{"formula": "IrAl2", "sg": "P4/mmm", "xc": "GGA-PBE", "volume of the unit cell [Å³]": 52.25, "number of formula units Z": 1}
{"formula": "Sc2C3N6", "sg": "C2/m", "xc": "GGA-PBEsol", "volume of the unit cell [Å³]": 236.3, "number of atoms in the cell": 22, "volume per atom [Å³]": 10.74}
{"formula": "TeO2", "sg": "P42/mnm", "xc": "r²SCAN", "volume of the unit cell (6 atoms) [Å³]": 86.49, "volume per atom [Å³]": 14.41}
{"formula": "YSeF", "sg": "P-6m2", "xc": "r²SCAN", "volume of the unit cell (3 atoms) [Å³]": 54.80}
{"formula": "SnReS4", "sg": "R3m", "xc": "r2SCAN+D3(BJ)", "volume of the unit cell (hexagonal axes, 18 atoms) [Å³]": 363.1}
{"formula": "HfSn2S2Se4", "sg": "Cm", "xc": "HSE06+D3", "volume of the unit cell [Å³]": 460.2, "number of formula units Z": 2}
{"formula": "Cd3Ti4S8Cl6", "sg": "P-3", "xc": "r2SCAN+D4", "volume of the unit cell [Å³]": 489.9, "number of atoms in the cell": 21}
{"formula": "Cu2MgO2", "sg": "P41212", "xc": "r²SCAN", "volume of the unit cell [Å³]": 241.8, "number of atoms in the cell": 20, "volume per atom [Å³]": 12.09}